crystal & space group & case & method & result \\
\hline
Sr2SmCu2TaO8 & P4/mmm & - & r2SCAN and HSE06 & ν of the strongest IR band 672 cm⁻¹; integrated molar absorption coefficient of the strongest IR band 3043 km/mol; summed IR intensity ΣI_IR 14454 km/mol; highest polar LO phonon frequency 786 cm⁻¹ \\
NbRuIrZn & F-43m, no. 216 & - & DFT (r2SCAN) & C11 373 GPa; C12 194 GPa; C44 134 GPa \\
Al2PAs & P-4m2 & at 2 GPa & DFT (r2SCAN) & ΔV/V0 -2.257 % \\
KBi7Cu7RuO8Se8 & Pm, no. 6 & - & DFT (r2SCAN) & maximum atomic magnetic moment μ_max 2.28 μ_B; μ0M 0.00 T; FM stabilisation energy against the most favourable competing order -119 meV per magnetic atom \\
Li3B7O12 & P-1, no. 2 & - & r2SCAN+SOC & r2SCAN Eg w/ SOC 6.23 eV \\
Ta2Ge & I4/mcm & - & DFT (r2SCAN) & volumetric mass density 14.39 g/cm³; energy relative to competing phases 60 meV per atom; cohesion energy 6.88 eV/atom; N(EF) 0.58 per eV per atom \\
CsMgH3 & R-3m, no. 166 & - & DFT (LDA) & calculated bandgap energy 2.54 eV \\
CsTiSe2S & P-1, no. 2 & - & r2SCAN+rVV10 shifted to the HSE06 gap & static index of refraction (electronic only) 2.59; clamped-ion dielectric permittivity ε(∞) 6.71; refractive index at 589 nm 3.55; birefringence in the long-wavelength limit 0.675; Δn(589 nm) 2.332; lowest photon energy with direct absorption coefficient α_dir ≥ 1 μm⁻¹ 1.84 eV \\